Computed values

CsBaBi in No. 129 was studied in r2SCAN+rVV10, where its volume of the conventional unit cell equals 322.6 Å³ and its number of formula units Z equals 2. MgCu3 in No. 166 was studied in r²SCAN, where its volume of the conventional unit cell (hexagonal axes) equals 974.9 Å³ and its number of formula units Z equals 18. NaLi2Sb in Fm-3m was studied in r²SCAN, where its volume of the conventional unit cell equals 315.4 Å³, its number of formula units Z equals 4 and its volume per atom equals 19.71 Å³. Within r²SCAN, KBiF4 in No. 141 is found to have a volume of the conventional unit cell (24 atoms) of 390.5 Å³. Within r²SCAN, YSc2Rh in No. 71 is found to have a volume of the conventional unit cell of 180.0 Å³, a number of formula units Z of 2 and a volume per atom of 22.50 Å³. MnCd4In8Sn3As16 in No. 119 was studied in r2SCAN+rVV10, where its volume of the conventional unit cell (Z = 2) equals 1767 Å³ and its volume per atom equals 27.61 Å³. Within GGA-PBE, GdScSi2 in Pmmn is found to have a volume of the conventional unit cell of 161.9 Å³, a number of formula units Z of 2 and a volume per atom of 20.24 Å³. Cs2HfO3 in No. 63 was studied in r2SCAN+rVV10, where its volume of the conventional unit cell equals 601.4 Å³ and its number of formula units Z equals 4. Within GGA-PBEsol, Ta3Nb2Ge in No. 65 is found to have a volume of the conventional unit cell of 204.9 Å³ and a number of formula units Z of 2. Within GGA-PBEsol, ferroelectric LiTaO3 is found to have a volume of the conventional unit cell (hexagonal axes) of 315.3 Å³ and a number of formula units Z of 6. Within HSE, Ta2WO8 in No. 8 is found to have a volume of the conventional unit cell (22 atoms) of 302.6 Å³. Within r²SCAN, VWGaB2 in No. 59 is found to have a volume of the conventional unit cell (10 atoms) of 105.8 Å³ and a volume per atom of 10.58 Å³. infinite-layer CaCoO2 in No. 123 was studied in rigid-ion Morse (force field) (remark: doubtful: it relaxed to a cell whose proportions differ from the given one's by over 8%), where its volume of the conventional unit cell (Z = 1) equals 48.78 Å³ and its volume per atom equals 12.20 Å³. Within r2SCAN-L, TaRh2 in No. 65 is found to have a volume of the conventional unit cell of 181.9 Å³ and a number of atoms in the cell of 12. CsCl-type BeCo was studied in GGA-PBE, where its volume of the conventional unit cell (Z = 1) equals 17.39 Å³. Within HSE, Hg3V2O8 in No. 64 is found to have a volume of the conventional unit cell (Z = 4) of 830.4 Å³ and a volume per atom of 15.97 Å³. CsNaO in No. 129 was studied in HSE, where its volume of the conventional unit cell (Z = 2) equals 134.3 Å³. Within r2SCAN+rVV10, Y6CoI10 in No. 2 is found to have a volume of the conventional unit cell (17 atoms) of 614.0 Å³ and a volume per atom of 36.12 Å³. Within MACE-MPA-0 (machine-learned potential), B2AlP2Sb in No. 156 is found to have a volume of the conventional unit cell of 102.6 Å³ and a number of formula units Z of 1. Within r2SCAN+rVV10, CsKAgScCl6 in No. 216 is found to have a volume of the conventional unit cell (40 atoms) of 1095 Å³. YSeBr in No. 59 was studied in r2SCAN+rVV10, where its volume of the conventional unit cell equals 183.8 Å³, its number of formula units Z equals 2 and its volume per atom equals 30.63 Å³. Li2Mn(OH)6 in No. 147 was studied in r2SCAN+rVV10, where its volume of the conventional unit cell (Z = 1) equals 105.0 Å³. NiFe in No. 129 was studied in PET-OMat-S (machine-learned potential), where its volume of the conventional unit cell equals 44.78 Å³ and its number of formula units Z equals 2. Within r²SCAN, Ra2ZrTaO6 in No. 166 is found to have a volume of the conventional unit cell (hexagonal axes, Z = 6) of 882.6 Å³ and a volume per atom of 14.71 Å³. Y2GeSi2 in No. 71 was studied in r²SCAN, where its volume of the conventional unit cell (10 atoms) equals 207.4 Å³ and its volume per atom equals 20.74 Å³. CsAcTiS4 in No. 11 was studied in r2SCAN+rVV10, where its volume of the conventional unit cell (Z = 2) equals 426.7 Å³. CuSbTeSe in No. 36 was studied in HSE, where its volume of the conventional unit cell (16 atoms) equals 455.5 Å³ and its volume per atom equals 28.47 Å³. Within r2SCAN+rVV10, C32H20Cl4F6N4NiS2 in No. 2 is found to have a volume of the conventional unit cell of 817.0 Å³ and a number of atoms in the cell of 69. Within HSE, MnHgCl2 in No. 12 is found to have a volume of the conventional unit cell of 248.8 Å³ and a number of formula units Z of 2. Na2CrO3 in No. 70 was studied in r2SCAN+U, where its volume of the conventional unit cell equals 989.8 Å³ and its number of formula units Z equals 16. corundum-type Co4Nb2O9 was studied in BLYP, where its volume of the conventional unit cell (Z = 2) equals 339.3 Å³. Within MACE-MPA-0 (machine-learned potential), Pt2Cu5Ni in No. 139 is found to have a volume of the conventional unit cell (16 atoms) of 205.2 Å³.